Ca2CuAg3 [Fmmm, #69] by r2SCAN → interband ε_2 at 3 eV 5.0, interband ε_2 at 5 eV 3.2
Sc4NiPd2Ag [R-3m, #166] by r2SCAN → interband ε_2 at 3 eV 6.8, interband ε_2 at 5 eV 8.6
ScZrNiRu [F-43m, #216] by r2SCAN → interband ε_2 at 0.5 eV 74, interband ε_2 at 0.75 eV 47, interband ε_2 at 1 eV 38, interband ε_2 at 1.25 eV 24, interband ε_2 at 1.5 eV 17, interband ε_2 at 2 eV 15
BaPd2InGa [P4/nmm] by r2SCAN → interband ε_2 at 3 eV 5.9, interband ε_2 at 5 eV 5.6
Ag6Au5Zn [C2/m, #12] by r2SCAN → interband ε_2 at 0.5 eV 42, interband ε_2 at 0.75 eV 28, interband ε_2 at 1 eV 13, interband ε_2 at 1.25 eV 7.2, interband ε_2 at 1.5 eV 4.1, interband ε_2 at 2 eV 1.7
Zr2Pd3Au2 [C2/m] by r2SCAN → interband ε_2 at 3 eV 19, interband ε_2 at 5 eV 12
Pd3Cu2Au2 [C2/m, #12] by r2SCAN → interband ε_2 at 3 eV 10, interband ε_2 at 5 eV 5.2
La4Ir2Se [R-3m] by r2SCAN+rVV10 → interband ε_2 at 3 eV 13, interband ε_2 at 5 eV 8.5
Mg2NiAu [P4/mmm] by r2SCAN → interband ε_2 at 0.5 eV 107, interband ε_2 at 0.75 eV 44, interband ε_2 at 1 eV 28, interband ε_2 at 1.25 eV 21, interband ε_2 at 1.5 eV 18, interband ε_2 at 2 eV 16
La3MgCo [C2/m, #12] by r2SCAN → interband ε_2 at 3 eV 10, interband ε_2 at 5 eV 3.8
Mg2CuZn [Cmcm] by r2SCAN → interband ε_2 at 3 eV 6.4, interband ε_2 at 5 eV 2.4
Mg4Ag3Bi [R-3m, #166] by r2SCAN → interband ε_2 at 0.5 eV 44, interband ε_2 at 0.75 eV 47, interband ε_2 at 1 eV 39, interband ε_2 at 1.25 eV 38, interband ε_2 at 1.5 eV 27, interband ε_2 at 2 eV 22
Ba2PdCmO6 [Fm-3m, #225] by r2SCAN → interband ε_2 at 3 eV 2.8, interband ε_2 at 5 eV 3.8
Ca2Zn17 [R-3m, #166] by r2SCAN → interband ε_2 at 3 eV 14, interband ε_2 at 5 eV 3.9
W3MoTe2Se2S4 [P3m1, #156] by r2SCAN+rVV10 → interband ε_2 at 0.5 eV 0.02, interband ε_2 at 0.75 eV 0.08, interband ε_2 at 1 eV 0.96, interband ε_2 at 1.25 eV 2.0, interband ε_2 at 1.5 eV 3.7, interband ε_2 at 2 eV 7.8
La8In [C2/m, #12] by r2SCAN → interband ε_2 at 0.5 eV 111, interband ε_2 at 0.75 eV 69, interband ε_2 at 1 eV 55, interband ε_2 at 1.25 eV 43, interband ε_2 at 1.5 eV 35, interband ε_2 at 2 eV 24
Ca2RhSnGe [C2/m, #12] by r2SCAN → interband ε_2 at 0.5 eV 22, interband ε_2 at 0.75 eV 26, interband ε_2 at 1 eV 17, interband ε_2 at 1.25 eV 14, interband ε_2 at 1.5 eV 16, interband ε_2 at 2 eV 18
Nb2Pd8Pt [C2/m, #12] by r2SCAN → interband ε_2 at 3 eV 24, interband ε_2 at 5 eV 6.4
CaNi4Ga6 [P-6m2, #187] by r2SCAN → interband ε_2 at 0.5 eV 73, interband ε_2 at 0.75 eV 75, interband ε_2 at 1 eV 44, interband ε_2 at 1.25 eV 36, interband ε_2 at 1.5 eV 26, interband ε_2 at 2 eV 18
NbRuAs [Pnma] by r2SCAN → interband ε_2 at 0.5 eV 39, interband ε_2 at 0.75 eV 45, interband ε_2 at 1 eV 36, interband ε_2 at 1.25 eV 40, interband ε_2 at 1.5 eV 38, interband ε_2 at 2 eV 29
Y2Pt4GaAl [P-3m1, #164] by r2SCAN → interband ε_2 at 3 eV 9.0, interband ε_2 at 5 eV 6.8
hexavanadium tridecaoxide [C2/m, #12] by r2SCAN+U → interband ε_2 at 3 eV 2.9, interband ε_2 at 5 eV 7.2
Ru2Pt3 [R-3m, #166] by r2SCAN → interband ε_2 at 0.5 eV 187, interband ε_2 at 0.75 eV 108, interband ε_2 at 1 eV 74, interband ε_2 at 1.25 eV 61, interband ε_2 at 1.5 eV 59, interband ε_2 at 2 eV 28
AgAu4Ga2 [C2/m, #12] by r2SCAN → interband ε_2 at 3 eV 9.2, interband ε_2 at 5 eV 4.9